Computed values

According to r2SCAN, TlNpO₄ (#15) has a field gradient Vzz (Tl) of -6.32 ×10²¹ V/m², a field gradient's asymmetry (Tl) of 0.97, a field gradient Vzz (Np) of 73.6 ×10²¹ V/m² and a field gradient's asymmetry (Np) of 0.47. At the r2SCAN level, LaAuSn (#186) shows a mean phonon frequency (La) of 100 cm-1, a mean phonon frequency (Au) of 66 cm-1 and a mean phonon frequency (Sn) of 120 cm-1. At the HSE06 level, GeSnSe₂ (#123) shows a volume of 25 Å³ per atom. At the r2SCAN level, CaZnSi₂N₄ (#82) (remark: without LO-TO splitting) shows a highest zone-center phonon frequency of 911 cm⁻¹. According to r2SCAN, Cu₆AlGe (#25) has a states at the Fermi level per eV per atom of its element (Cu 3d) of 0.10, a states at the Fermi level per eV per atom of its element (Al 3p) of 0.44, a states at the Fermi level per eV per atom of its element (Ge 4s) of 0.082 and a states at the Fermi level per eV per atom of its element (Ge 4p) of 0.41. According to r2SCAN, Cu₄GaSn (#63) has an elastic constant (C11) of 157 GPa, an elastic constant (C12) of 89.3 GPa, an elastic constant (C13) of 104 GPa, an elastic constant (C22) of 220 GPa, an elastic constant (C23) of 61.2 GPa and an elastic constant (C33) of 213 GPa. According to r2SCAN+rVV10, Ge(100) deposited on TbNiSb(100) has a work of separation of 1.79 J/m², a shortest distance across of 2.22 Å and an interface dipole of 0.74 eV. According to r2SCAN, BaAlBO₄ (#8) has a powder d of 2.37 pm/V, a largest d with pump and harmonic polarised alike of 3.56 pm/V and a Miller ratio of 0.372 pm/V. At the r2SCAN level, Ca₂RuAgN (#123) shows a volume of 19 Å³ per atom. According to r2SCAN+rVV10 with HSE06 band edges, Pmmn RuB2(001) on I4/mmm Ba2PbO4(110) (remark: this method failed a lab check: a barrier's change between two metals on one substrate) has an electron barrier of 0.0963 eV and a hole barrier of 2.31 eV. At the r2SCAN+D4 level, a (0001)-oriented Y₂Cu₂O₂(OH)SeS surface (#166) shows a surface energy of 0.2 J/m². At the r2SCAN level, Bi₂Mg₄O₉ (#165) shows a distance to the next valence band of 0.00 eV. At the r2SCAN+U level, Mn₂VO₅ (#15) shows an electron density of states mass of 1.3 m_e, an effective density of conduction states at 300 K of 3.6e+19 per cm³, a distance to the next conduction band of its spin of 1.32 eV, a hole mass of 3.0 m_e, a hole density of states mass of 5.4 m_e and an effective density of valence states at 300 K of 3.2e+20 per cm³. At the r2SCAN level, BaAg₂In₁₀ (#69) shows an electrons per atom (filled shells, Ba 5p) of 6.0, a band centre from the Fermi level (filled shells, Ba 5p) of -14.23 eV, an electrons per atom (filled shells, Ag 4d) of 9.8, a band centre from the Fermi level (filled shells, Ag 4d) of -5.33 eV, an electrons per atom (filled shells, In 5s) of 1.3 and a band centre from the Fermi level (filled shells, In 5s) of -4.97 eV. According to PBEsol, Ca₄As₂HBr (#160) (R3m-ordered, unlike-pair fraction 30%) has a density of states within about 0.4 eV of the Fermi level of 0.385 states/eV per atom. According to r2SCAN+rVV10, Yb₂ZnSe₄ (#227) has a nearest neighbours (Zn–Se) of 2.46 Å and a nearest neighbours (Yb–Se) of 2.81 Å.